With PBEsol+DMFT, we obtain for a (110)-oriented surface of CoMnVSi [F-43m] (slab thickness = 4.0 Å) an electronic specific-heat coefficient γ of 18.312 mJ/(mol K²). Calculations on a (010)-oriented surface of MoWZrN₂ [Cc] (slab thickness = 7.8 Å) with PBEsol+DMFT yield an electronic specific-heat coefficient γ of 5.880 mJ/(mol K²). Calculations on a (101)-oriented surface of Co₄LaCaP₄ [P4/mmm] (slab thickness = 14.2 Å) with PBEsol+DMFT yield an electronic specific-heat coefficient γ of 35.45 mJ/(mol K²). With DFT (r2SCAN), we obtain for Hf3Al5 [Pmmm] an E_hull of 70 meV atom⁻¹, an E_coh of 5.06 eV per atom, a N(EF) of 0.42 per eV per atom, a γ_bare of 8.00 mJ/(mol K²), a D_calc of 7.81 g/cm3 and an E_form (SOC) of -0.434 eV per atom. With DFT (r2SCAN), we obtain for Rh₃Fe₆N [R-3m] an E_hull of 182 meV atom⁻¹, an E_coh of 4.93 eV per atom, a N(EF) of 0.68 per eV per atom, a γ_bare of 16.1 mJ/(mol K²) and a D_calc of 8.94 g/cm3. Calculations on LiSr3IrO6 [C2/c] with DFT (r2SCAN) yield a vibrational entropy at 50 K of 16 J/(mol K), a vibrational entropy at 100 K of 66 J/(mol K), a vibrational entropy at 200 K of 170 J/(mol K), a vibrational entropy at 298 K of 254 J/(mol K), a vibrational entropy at 600 K of 426 J/(mol K) and a vibrational entropy at 1000 K of 561 J/(mol K). With r2SCAN+rVV10, we obtain for NbOBr₃ [P-42₁m] a heat capacity at constant volume (50 K) of 47.5 J/(mol K), a heat capacity at constant volume (100 K) of 78.5 J/(mol K), a heat capacity at constant volume (200 K) of 103.5 J/(mol K), a heat capacity at constant volume (298 K) of 112.5 J/(mol K), a heat capacity at constant volume (600 K) of 121.0 J/(mol K) and a heat capacity at constant volume (1000 K) of 123.0 J/(mol K). Calculations on Pt5Zn4Al [P4/mmm] with DFT (r2SCAN) yield an E_hull of 8 meV atom⁻¹, an E_coh of 4.52 eV per atom, a N(EF) of 0.21 per eV per atom, a γ_bare of 4.9 mJ/(mol K²), a D_calc of 14.79 g/cm3 and an E_form (SOC) of -0.696 eV per atom.